rock-salt BaSe [Fm-3m], Br on Se's site, in the growth that favours it most by r²SCAN+rVV10 with HSE06 band edges -> formation energy E_f of the defect with charge +1 for a Fermi level at the top of the valence band -2.61 eV, formation energy E_f of the defect with charge 0 for a Fermi level at the top of the valence band 0.16 eV
mercury cadmium telluride (HgCdTe2) [P-4m2], Te(Hg) center, in the growth limit that most favours this defect by r²SCAN+rVV10 with HSE06 band edges (remark: further charges may be stable) -> formation energy E_f of the defect with charge +2 for a Fermi level at the top of the valence band 0.99 eV, formation energy E_f of the defect with charge +1 for a Fermi level at the top of the valence band 1.09 eV, formation energy E_f of the defect with charge 0 for a Fermi level at the top of the valence band 1.39 eV
B1 YN, Y(i) center, in the growth limit that most favours this defect by r²SCAN with HSE06 band edges (remark: further charges may be stable) -> formation energy E_f of the defect with charge +3 for a Fermi level at the top of the valence band 3.25 eV, formation energy E_f of the defect with charge +2 for a Fermi level at the top of the valence band 4.34 eV, formation energy E_f of the defect with charge +1 for a Fermi level at the top of the valence band 5.43 eV, formation energy E_f of the defect with charge 0 for a Fermi level at the top of the valence band 6.53 eV
Li2SrGeS4 [I-42m], Sb(Ge) center, in the growth limit that most favours this defect by r²SCAN with HSE06 band edges -> formation energy E_f of the defect with charge +1 for a Fermi level at the top of the valence band -1.03 eV, formation energy E_f of the defect with charge 0 for a Fermi level at the top of the valence band 1.11 eV, formation energy E_f of the defect with charge -1 for a Fermi level at the top of the valence band 3.64 eV
sillimanite (Al2SiO5) [Pnma], F(O) center, 4c site (0.0, 0.25, 0.52), most favorable growth conditions for this defect by r²SCAN with HSE06 band edges -> formation energy E_f of the defect with charge +1 for a Fermi level at the top of the valence band -2.78 eV, formation energy E_f of the defect with charge 0 for a Fermi level at the top of the valence band 2.96 eV, formation energy E_f of the defect with charge -1 for a Fermi level at the top of the valence band 7.82 eV
orthorhombic Y2W3O12, Mg(Y) center, in the growth limit that most favours this defect by r²SCAN with HSE06 band edges (remark: further charges may be stable) -> formation energy E_f of the defect with charge 0 for a Fermi level at the top of the valence band 2.65 eV, formation energy E_f of the defect with charge -1 for a Fermi level at the top of the valence band 4.30 eV
lead titanium oxide (Pb5Ti5O14) [P1], H(i) center, in the growth limit that most favours this defect by r²SCAN with HSE06 band edges (remark: further charges may be stable) -> formation energy E_f of the defect with charge +1 for a Fermi level at the top of the valence band -0.48 eV, formation energy E_f of the defect with charge 0 for a Fermi level at the top of the valence band 0.75 eV, formation energy E_f of the defect with charge -1 for a Fermi level at the top of the valence band 2.69 eV
HgCdO2 [C2/m], interstitial Cd, in equilibrium with the phases into which the crystal would decompose by r²SCAN with HSE06 band edges (remark: further charges may be stable; The perfect crystal gains by a distortion that a defect or a carrier set off in the larger supercell, so it is probably unstable at 0 K, and these numbers are for the undistorted form) -> formation energy E_f of the defect with charge +1 for a Fermi level at the top of the valence band 1.73 eV
YPSe3S [P-1], Ho(Y) center, in the growth limit that most favours this defect by r²SCAN+rVV10 with HSE06 band edges -> formation energy E_f of the defect with charge 0 for a Fermi level at the top of the valence band 0.04 eV, formation energy E_f of the defect with charge -2 for a Fermi level at the top of the valence band 5.19 eV
barium yttrium oxide (BaY2O4) [Pnma], F(O) center, 4c site (0.38, 0.25, 0.52), most favorable growth conditions for this defect by r²SCAN with HSE06 band edges -> formation energy E_f of the defect with charge +1 for a Fermi level at the top of the valence band -3.52 eV, formation energy E_f of the defect with charge 0 for a Fermi level at the top of the valence band 1.29 eV
CuSi2P3 [Cc], Si(Cu) center, in the growth limit that most favours this defect by r²SCAN with HSE06 band edges (remark: further charges may be stable) -> formation energy E_f of the defect with charge +3 for a Fermi level at the top of the valence band 0.53 eV, formation energy E_f of the defect with charge +1 for a Fermi level at the top of the valence band 1.44 eV
cadmium zinc oxide (Cd3ZnO4) [Pmn2_1], Al(Zn) center, in the growth limit that most favours this defect by r²SCAN with HSE06 band edges (remark: further charges may be stable; Its formation energy is below zero at every Fermi level, so either the crystal takes up this defect in bulk, or a competing phase that would limit it isn't listed) -> formation energy E_f of the defect with charge +1 for a Fermi level at the top of the valence band -2.24 eV
Ga2Al2As2O9 [Pbam], Se(As) center, in the growth limit that most favours this defect by r²SCAN with HSE06 band edges -> formation energy E_f of the defect with charge +1 for a Fermi level at the top of the valence band -0.65 eV, formation energy E_f of the defect with charge 0 for a Fermi level at the top of the valence band 2.45 eV, formation energy E_f of the defect with charge -1 for a Fermi level at the top of the valence band 5.32 eV, formation energy E_f of the defect with charge -2 for a Fermi level at the top of the valence band 9.34 eV, formation energy E_f of the defect with charge -3 for a Fermi level at the top of the valence band 12.55 eV
Cu2ZnSiTeS3 [Cm], V(Te) center, in the growth limit that most favours this defect by r²SCAN with HSE06 band edges (remark: further charges may be stable) -> formation energy E_f of the defect with charge 0 for a Fermi level at the top of the valence band 2.04 eV, formation energy E_f of the defect with charge -2 for a Fermi level at the top of the valence band 4.66 eV
barium gallium tin hydride (BaGaSnH) [P3m1], Sn(i) center, in equilibrium with the host's decomposition products by r²SCAN with HSE06 band edges -> formation energy E_f of the defect with charge +2 for a Fermi level at the top of the valence band 2.90 eV, formation energy E_f of the defect with charge +1 for a Fermi level at the top of the valence band 3.71 eV, formation energy E_f of the defect with charge 0 for a Fermi level at the top of the valence band 4.53 eV
BiB2O4F [P3_2], O(i) center, in the growth limit that most favours this defect by r²SCAN with HSE06 band edges -> formation energy E_f of the defect with charge +2 for a Fermi level at the top of the valence band 0.77 eV, formation energy E_f of the defect with charge +1 for a Fermi level at the top of the valence band 1.46 eV, formation energy E_f of the defect with charge -1 for a Fermi level at the top of the valence band 6.03 eV
magnesium mercury zinc sulfide (Mg2HgZnS4) [I-42m], Li(Mg) center, in the growth limit that most favours this defect by r²SCAN with HSE06 band edges (remark: further charges may be stable) -> formation energy E_f of the defect with charge +1 for a Fermi level at the top of the valence band 0.41 eV, formation energy E_f of the defect with charge -1 for a Fermi level at the top of the valence band 1.74 eV
Zn2SnSe4 [I-4], interstitial Se, in the growth that favours it most by r²SCAN+rVV10 with HSE06 band edges -> formation energy E_f of the defect with charge +3 for a Fermi level at the top of the valence band 1.42 eV, formation energy E_f of the defect with charge +2 for a Fermi level at the top of the valence band 0.92 eV, formation energy E_f of the defect with charge +1 for a Fermi level at the top of the valence band 1.45 eV, formation energy E_f of the defect with charge 0 for a Fermi level at the top of the valence band 1.97 eV, formation energy E_f of the defect with charge -1 for a Fermi level at the top of the valence band 4.08 eV, formation energy E_f of the defect with charge -2 for a Fermi level at the top of the valence band 5.91 eV
KSi2P3 [C2/c], Ba(K) center, 8f position, fractional coordinates 0.17, 0.44, 0.43, synthesis conditions most favouring the defect by r²SCAN with HSE06 band edges (remark: further charges may be stable) -> formation energy E_f of the defect with charge +1 for a Fermi level at the top of the valence band -1.27 eV, formation energy E_f of the defect with charge 0 for a Fermi level at the top of the valence band 0.37 eV
La3CuO2S3 [Pnma], V(La) center, 4c site (0.37, 0.25, 0.1), most favorable growth conditions for this defect by r²SCAN with HSE06 band edges (remark: further charges may be stable) -> formation energy E_f of the defect with charge -2 for a Fermi level at the top of the valence band 2.66 eV, formation energy E_f of the defect with charge -3 for a Fermi level at the top of the valence band 3.08 eV
half-Heusler YPtSb, H(i) center, in the growth limit that most favours this defect by r²SCAN with HSE06 band edges -> formation energy E_f of the defect with charge +1 for a Fermi level at the top of the valence band 1.58 eV, formation energy E_f of the defect with charge -1 for a Fermi level at the top of the valence band 2.00 eV
tetragonal scheelite BiVO4, Pb(Bi) center, in the growth limit that most favours this defect by r²SCAN with HSE06 band edges -> formation energy E_f of the defect with charge +1 for a Fermi level at the top of the valence band 0.22 eV, formation energy E_f of the defect with charge 0 for a Fermi level at the top of the valence band 1.27 eV, formation energy E_f of the defect with charge -1 for a Fermi level at the top of the valence band 2.06 eV
As2Se2S [C2/m], V(S) center, in the growth limit that most favours this defect by r²SCAN+rVV10 with HSE06 band edges (remark: further charges may be stable; From another starting structure this defect rearranged the whole cell, so a lower form exists, its energies are upper limits, and its levels may be wrong) -> formation energy E_f of the defect with charge +2 for a Fermi level at the top of the valence band -0.10 eV, formation energy E_f of the defect with charge +1 for a Fermi level at the top of the valence band 0.45 eV, formation energy E_f of the defect with charge 0 for a Fermi level at the top of the valence band 0.66 eV
Ca3SiO [Pnma], V on Ca's site, site 4c at -0.0 0.25 0.04, in the growth that favours it most by r²SCAN with HSE06 band edges -> formation energy E_f of the defect with charge +1 for a Fermi level at the top of the valence band 2.23 eV, formation energy E_f of the defect with charge 0 for a Fermi level at the top of the valence band 1.96 eV, formation energy E_f of the defect with charge -1 for a Fermi level at the top of the valence band 2.87 eV
InAl3Sb4 [P-43m], In vacancy, in the growth that favours it most by r²SCAN+rVV10 with HSE06 band edges -> formation energy E_f of the defect with charge 0 for a Fermi level at the top of the valence band 2.77 eV, formation energy E_f of the defect with charge -1 for a Fermi level at the top of the valence band 3.07 eV, formation energy E_f of the defect with charge -2 for a Fermi level at the top of the valence band 3.70 eV, formation energy E_f of the defect with charge -3 for a Fermi level at the top of the valence band 4.59 eV
niobium sulfide (NbS4) [C2/c], O(S) center, 8f position, fractional coordinates 0.23, 0.31, 0.76, synthesis conditions most favouring the defect by r²SCAN+rVV10 with HSE06 band edges (remark: further charges may be stable) -> formation energy E_f of the defect with charge 0 for a Fermi level at the top of the valence band 1.60 eV
cubic ZnIn2S4 [Fd-3m], In(i) center, in the growth limit that most favours this defect by r²SCAN with HSE06 band edges (remark: further charges may be stable) -> formation energy E_f of the defect with charge +3 for a Fermi level at the top of the valence band -2.39 eV, formation energy E_f of the defect with charge +2 for a Fermi level at the top of the valence band -1.00 eV, formation energy E_f of the defect with charge +1 for a Fermi level at the top of the valence band 0.55 eV, formation energy E_f of the defect with charge 0 for a Fermi level at the top of the valence band 2.87 eV, formation energy E_f of the defect with charge -1 for a Fermi level at the top of the valence band 5.10 eV
magnesium mercury sulfide (MgHg2S3) [Cmc2_1], Hg(i) center, in the growth limit that most favours this defect by r²SCAN+rVV10 with HSE06 band edges (remark: further charges may be stable) -> formation energy E_f of the defect with charge +2 for a Fermi level at the top of the valence band -1.38 eV, formation energy E_f of the defect with charge 0 for a Fermi level at the top of the valence band 2.01 eV
1T-ZrS2, Cl(S) center, in the growth limit that most favours this defect by r²SCAN+rVV10 with HSE06 band edges (remark: further charges may be stable) -> formation energy E_f of the defect with charge +1 for a Fermi level at the top of the valence band -1.17 eV, formation energy E_f of the defect with charge 0 for a Fermi level at the top of the valence band 0.49 eV
SrBi2Nb2O9 [Cmc21], F on O's site, site 4a at 0 0.3 0.46, in the growth that favours it most by r²SCAN with HSE06 band edges (remark: further charges may be stable) -> formation energy E_f of the defect with charge +1 for a Fermi level at the top of the valence band -2.50 eV, formation energy E_f of the defect with charge 0 for a Fermi level at the top of the valence band 0.90 eV
calcium copper phosphide (CaCuP) [P6_3/mmc], C(P) center, in the growth limit that most favours this defect by r²SCAN with HSE06 band edges (remark: further charges may be stable) -> formation energy E_f of the defect with charge -1 for a Fermi level at the top of the valence band 1.85 eV
tungsten molybdenum selenide (WMoSe4) [P-6m2], W(Mo) center, in the growth limit that most favours this defect by r²SCAN+rVV10 with HSE06 band edges -> formation energy E_f of the defect with charge 0 for a Fermi level at the top of the valence band 0.03 eV